Computed values

- inverse Heusler Mn2NiGa [F-43m]: DFT (r2SCAN) conventional cell volume (Z = 4) 218.1 Å³, volume per atom 13.63 Å³
- intermetallic Co<sub>4</sub>Sn<sub>5</sub> [P-3m1]: DFT (r2SCAN) unit-cell volume (72 atoms) 1814 Å³
- molybdenum oxide (MoO<sub>3</sub>) [P4/nmm]: DFT (r2SCAN) volume of the unit cell (Z = 2) 113.5 Å³
- hexagonal VB<sub>2</sub>: DFT (r2SCAN) conventional cell volume 23.28 Å³, number of formula units Z 1
- MgMn2(PO4)2 [Amm2]: r2SCAN+U unit cell volume (Z = 2) 295.9 Å³
- lithium silver vanadium oxide (Li<sub>2</sub>AgVO<sub>4</sub>) [Pmn2<sub>1</sub>]: PBE+U unit cell volume 199.4 Å³, number of formula units Z 2
- CsAs<sub>2</sub>Se<sub>3</sub> [Pnma]: r2SCAN+rVV10 cell volume V 1471 Å³, number of atoms in the cell 48, volume per atom 30.65 Å³
- ThNCl [P4/nmm]: DFT (PBEsol) volume of the conventional unit cell 112.7 Å³, number of atoms in the cell 6, volume per atom 18.79 Å³
- intermetallic Sn<sub>3</sub>In [Pm-3m]: DFT (PBEsol) conventional cell volume (Z = 1) 105.2 Å³
- HfTiN<sub>2</sub>Cl<sub>2</sub> [P2/m]: r2SCAN+rVV10 conventional cell volume 190.7 Å³, number of formula units Z 2
- Cs<sub>2</sub>ScTe<sub>3</sub>O<sub>12</sub> [R-3m]: DFT (r2SCAN) conventional cell volume (hexagonal axes, 54 atoms) 832.1 Å³
- rhombohedral Sb2Te3 [R-3m]: BLYP (remark: it relaxed far from the starting structure) unit cell volume (hexagonal axes) 858.1 Å³, number of formula units Z 3
- Tl<sub>4</sub>CaI<sub>2</sub>Br<sub>4</sub> [P4/mnc]: r2SCAN+rVV10 unit cell volume (22 atoms) 752.2 Å³
- Ag<sub>2</sub>CdGeS<sub>4</sub> [I-42m]: r2SCAN+rVV10 cell volume V 362.5 Å³, number of atoms in the cell 16, volume per atom 22.65 Å³
- Zr<sub>2</sub>CO [R-3m]: DFT (r2SCAN) cell volume V (hexagonal axes, 12 atoms) 151.9 Å³
- Zn2P2S6 [C2/m]: r2SCAN+D4 conventional cell volume 397.4 Å³, number of formula units Z 2